## C22H18CoN2O10 in P-1
r2SCAN+rVV10 results
hole mass within layers: 3.1 m_e
hole density of states mass: 5.7 m_e
effective density of valence states at 300 K: 3.4e+20 per cm³
distance to the next valence band of its spin: 0.04 eV
distance to the valence top of the other spin: 0.37 eV

## CrSCl in Pmmn, orthorhombic
r2SCAN+rVV10 results
hole mass within layers: 0.70 m_e
hole density of states mass: 0.78 m_e
effective density of valence states at 300 K: 1.7e+19 per cm³
distance to the next valence band of its spin: 0.28 eV
distance to the valence top of the other spin: 0.37 eV